Calculated properties

Q: What does r²SCAN+rVV10 give for Bi₂O₂ICl (#129)?
A: The cell volume V is 257.8 Å³, the number of formula units Z is 2 and the volume per atom is 21.48 Å³.

Task: estimate the GGA-PBEsol result for nine-layer rhombohedral BaRuO₃.
Answer: cell volume V (hexagonal axes) 603.3 Å³ and number of atoms in the cell 45

Task: estimate the PBE+U result for GdAg3Si2 (Imma).
Answer: cell volume V 461.0 Å³, number of formula units Z 4 and volume per atom 19.21 Å³

Q: What does rMS-RPBEl give for ZrPdAg (I4mm)?
A: The cell volume V is 107.8 Å³ and the number of formula units Z is 2.

Q: What does r²SCAN give for Mo2NiP (I-42m)?
A: The cell volume V is 428.2 Å³ and the number of atoms in the cell is 32.

Task: estimate the MS2 result for KTlCl2 (R-3m).
Answer: cell volume V (hexagonal axes) 386.6 Å³ and number of formula units Z 3

Q: What does PET-OMAD-S (machine-learned potential) give for CaMg2 (I4/mmm)?
A: The cell volume V (6 atoms) is 165.1 Å³ and the volume per atom is 27.51 Å³.

Q: What does r²SCAN give for Ti₂ON (#166)?
A: The cell volume V (hexagonal axes) is 116.2 Å³ and the number of atoms in the cell is 12.

Task: estimate the PET-OMat-S (machine-learned potential) result for VWO₅ (#1).
Answer: cell volume V (Z = 1) 94.07 Å³ and volume per atom 13.44 Å³

Task: estimate the GGA-PBEsol result for Nb4Ni3Rh (Pmmm).
Answer: cell volume V 113.4 Å³, number of formula units Z 1 and volume per atom 14.18 Å³

Q: What does r²SCAN give for Hf₂GeSi (#11)?
A: The cell volume V is 140.2 Å³, the number of formula units Z is 2 and the volume per atom is 17.53 Å³.

Task: estimate the GGA-PBEsol result for Cs₄RhCuC₄ (#164).
Answer: cell volume V (Z = 1) 275.7 Å³

Q: What does GGA-PBEsol give for Ta2ZrSi6 (C222)?
A: The cell volume V (18 atoms) is 267.6 Å³.

Q: What does r²SCAN give for NbRh₂Zn (#69)?
A: The cell volume V (Z = 4) is 232.9 Å³.

Q: What does MEAM (force field) give for Nb (Im-3m)?
A: The cell volume V (2 atoms) is 36.02 Å³ and the volume per atom is 18.01 Å³.

Task: estimate the r²SCAN result for thiospinel CuIr₂S₄.
Answer: cell volume V (Z = 8) 957.0 Å³ and volume per atom 17.09 Å³